palladseite (Pd17Se15)
functional: DFT (r2SCAN)
molar heat capacity at constant volume at 50 K: 278 J/(mol K)
molar heat capacity at constant volume at 100 K: 547 J/(mol K)
molar heat capacity at constant volume at 200 K: 717 J/(mol K)
molar heat capacity at constant volume at 298 K: 762 J/(mol K)
molar heat capacity at constant volume at 600 K: 787 J/(mol K)
molar heat capacity at constant volume at 1000 K: 794 J/(mol K)

La2O (P4/mmm)
functional: DFT (r2SCAN)
molar heat capacity at constant volume at 50 K: 32.1 J/(mol K)
molar heat capacity at constant volume at 100 K: 51.9 J/(mol K)
molar heat capacity at constant volume at 200 K: 66.6 J/(mol K)
molar heat capacity at constant volume at 298 K: 70.8 J/(mol K)
molar heat capacity at constant volume at 600 K: 73.8 J/(mol K)
molar heat capacity at constant volume at 1000 K: 74.4 J/(mol K)

Ca5GeBr12 (C2/m)
functional: r²SCAN+rVV10
molar heat capacity at constant volume at 50 K: 211 J/(mol K)
molar heat capacity at constant volume at 100 K: 344 J/(mol K)
molar heat capacity at constant volume at 200 K: 416 J/(mol K)
molar heat capacity at constant volume at 298 K: 434 J/(mol K)
molar heat capacity at constant volume at 600 K: 445 J/(mol K)
molar heat capacity at constant volume at 1000 K: 448 J/(mol K)

Tb6OsI10 (P-1)
functional: r²SCAN+rVV10
molar heat capacity at constant volume at 50 K: 255 J/(mol K)
molar heat capacity at constant volume at 100 K: 364 J/(mol K)
molar heat capacity at constant volume at 200 K: 406 J/(mol K)
molar heat capacity at constant volume at 298 K: 416 J/(mol K)
molar heat capacity at constant volume at 600 K: 422 J/(mol K)
molar heat capacity at constant volume at 1000 K: 423 J/(mol K)

ZnNiF4 (Cmmm)
functional: r²SCAN+U
molar heat capacity at constant volume at 50 K: 19.8 J/(mol K)
molar heat capacity at constant volume at 100 K: 58.8 J/(mol K)
molar heat capacity at constant volume at 200 K: 107.4 J/(mol K)
molar heat capacity at constant volume at 298 K: 127.2 J/(mol K)
molar heat capacity at constant volume at 600 K: 143.4 J/(mol K)
molar heat capacity at constant volume at 1000 K: 147.6 J/(mol K)

LiMn3(HSeO3)6(SeO3)2 (R-3)
functional: r²SCAN+U
molar heat capacity at constant volume at 50 K: 151 J/(mol K)
molar heat capacity at constant volume at 100 K: 328 J/(mol K)
molar heat capacity at constant volume at 200 K: 559 J/(mol K)
molar heat capacity at constant volume at 298 K: 697 J/(mol K)
molar heat capacity at constant volume at 600 K: 886 J/(mol K)
molar heat capacity at constant volume at 1000 K: 966 J/(mol K)

IrIn3 (Pnma)
functional: DFT (r2SCAN)
molar heat capacity at constant volume at 50 K: 48.0 J/(mol K)
molar heat capacity at constant volume at 100 K: 79.6 J/(mol K)
molar heat capacity at constant volume at 200 K: 94.0 J/(mol K)
molar heat capacity at constant volume at 298 K: 97.2 J/(mol K)
molar heat capacity at constant volume at 600 K: 99.2 J/(mol K)
molar heat capacity at constant volume at 1000 K: 99.6 J/(mol K)

Y3Sb5O12 (I-43m)
functional: DFT (r2SCAN)
molar heat capacity at constant volume at 50 K: 80 J/(mol K)
molar heat capacity at constant volume at 100 K: 192 J/(mol K)
molar heat capacity at constant volume at 200 K: 332 J/(mol K)
molar heat capacity at constant volume at 298 K: 402 J/(mol K)
molar heat capacity at constant volume at 600 K: 470 J/(mol K)
molar heat capacity at constant volume at 1000 K: 488 J/(mol K)

ZnInGaTe2Se2 (P1)
functional: r²SCAN+rVV10
molar heat capacity at constant volume at 50 K: 72.1 J/(mol K)
molar heat capacity at constant volume at 100 K: 126.0 J/(mol K)
molar heat capacity at constant volume at 200 K: 158.9 J/(mol K)
molar heat capacity at constant volume at 298 K: 167.3 J/(mol K)
molar heat capacity at constant volume at 600 K: 172.9 J/(mol K)
molar heat capacity at constant volume at 1000 K: 173.6 J/(mol K)

KCuHfSe2S (Cmcm)
functional: DFT (r2SCAN)
molar heat capacity at constant volume at 50 K: 55.2 J/(mol K)
molar heat capacity at constant volume at 100 K: 103.2 J/(mol K)
molar heat capacity at constant volume at 200 K: 134.4 J/(mol K)
molar heat capacity at constant volume at 298 K: 142.2 J/(mol K)
molar heat capacity at constant volume at 600 K: 147.6 J/(mol K)
molar heat capacity at constant volume at 1000 K: 148.8 J/(mol K)

UOF4 (R3m)
functional: DFT (r2SCAN)
molar heat capacity at constant volume at 50 K: 39.0 J/(mol K)
molar heat capacity at constant volume at 100 K: 74.4 J/(mol K)
molar heat capacity at constant volume at 200 K: 109.8 J/(mol K)
molar heat capacity at constant volume at 298 K: 125.4 J/(mol K)
molar heat capacity at constant volume at 600 K: 141.6 J/(mol K)
molar heat capacity at constant volume at 1000 K: 146.4 J/(mol K)

emplectite (BiCuS2)
functional: r²SCAN+rVV10
molar heat capacity at constant volume at 50 K: 35.6 J/(mol K)
molar heat capacity at constant volume at 100 K: 62.8 J/(mol K)
molar heat capacity at constant volume at 200 K: 86.0 J/(mol K)
molar heat capacity at constant volume at 298 K: 93.2 J/(mol K)
molar heat capacity at constant volume at 600 K: 98.0 J/(mol K)
molar heat capacity at constant volume at 1000 K: 99.2 J/(mol K)

TmVO3 (Pnma)
functional: r²SCAN+U
molar heat capacity at constant volume at 50 K: 14.0 J/(mol K)
molar heat capacity at constant volume at 100 K: 37.0 J/(mol K)
molar heat capacity at constant volume at 200 K: 75.5 J/(mol K)
molar heat capacity at constant volume at 298 K: 96.5 J/(mol K)
molar heat capacity at constant volume at 600 K: 116.0 J/(mol K)
molar heat capacity at constant volume at 1000 K: 121.5 J/(mol K)

AgB2O4 (I-42d)
functional: DFT (r2SCAN)
molar heat capacity at constant volume at 50 K: 11.2 J/(mol K)
molar heat capacity at constant volume at 100 K: 30.8 J/(mol K)
molar heat capacity at constant volume at 200 K: 66.5 J/(mol K)
molar heat capacity at constant volume at 298 K: 95.9 J/(mol K)
molar heat capacity at constant volume at 600 K: 144.2 J/(mol K)
molar heat capacity at constant volume at 1000 K: 161.7 J/(mol K)

TaRu3 (Pm-3m)
functional: DFT (r2SCAN)
molar heat capacity at constant volume at 50 K: 30.0 J/(mol K)
molar heat capacity at constant volume at 100 K: 68.4 J/(mol K)
molar heat capacity at constant volume at 200 K: 90.4 J/(mol K)
molar heat capacity at constant volume at 298 K: 95.2 J/(mol K)
molar heat capacity at constant volume at 600 K: 98.8 J/(mol K)
molar heat capacity at constant volume at 1000 K: 99.2 J/(mol K)

RbTbCdTe3 (Cmcm)
functional: r²SCAN+rVV10
molar heat capacity at constant volume at 50 K: 88.8 J/(mol K)
molar heat capacity at constant volume at 100 K: 127.8 J/(mol K)
molar heat capacity at constant volume at 200 K: 143.4 J/(mol K)
molar heat capacity at constant volume at 298 K: 147.0 J/(mol K)
molar heat capacity at constant volume at 600 K: 148.8 J/(mol K)
molar heat capacity at constant volume at 1000 K: 149.4 J/(mol K)